DFT results

When Ge(100) with an AgCl(100) overlayer is calculated with r2SCAN+rVV10 with HSE06 band edges, the VBO (film − the substrate) is -0.892 eV and the CBO (film − the substrate) is 0.796 eV.

When Si(110) with a GaP(110) overlayer is calculated with r2SCAN+rVV10 with HSE06 band edges, the VBO (film − the substrate) is -0.386 eV and the CBO (film − the substrate) is 0.711 eV. Measurements on the interface of Si with GaP find a valence band offset of 0.8 eV (Si's edge is the higher, (110) face, amorphous or crystalline Si on GaP(110), photoemission) and a conduction band offset of 0.33 eV (GaP's edge is the higher, (110) face, amorphous or crystalline Si on GaP(110), photoemission).

We ran r2SCAN+rVV10 with HSE06 band edges on rhombohedral LaAlO3(10-14) with a SrTa2O6(100) overlayer and found that its VBO (film − the substrate) is -0.62 eV and its CBO (film − the substrate) is -1.06 eV.

When F-43m BN(110) on F-43m BP(110) is calculated with r2SCAN+rVV10 with HSE06 band edges, the VBO (film − the substrate) is -2.19 eV and the CBO (film − the substrate) is 1.65 eV.

When InP(100) with a KZnF3(100) overlayer, fit 2 is calculated with r2SCAN+rVV10 with HSE06 band edges, the VBO (film − the substrate) is -3.31 eV and the CBO (film − the substrate) is 1.68 eV.

When MgO(100) with a cubic ZrO2(110) overlayer, fit 2 is calculated with r2SCAN+rVV10 with HSE06 band edges, the VBO (film − the substrate) is 0.442 eV and the CBO (film − the substrate) is -1.26 eV.

When MgTiO3(10-14) with a CsCl(110) overlayer is calculated with r2SCAN+rVV10 with HSE06 band edges, the VBO (film − the substrate) is 0.17 eV and the CBO (film − the substrate) is 1.49 eV.

We ran r2SCAN+rVV10 with HSE06 band edges on LaOF(100) with a cubic La2O3(110) overlayer and found that its VBO (film − the substrate) is 0.20 eV and its CBO (film − the substrate) is -1.28 eV.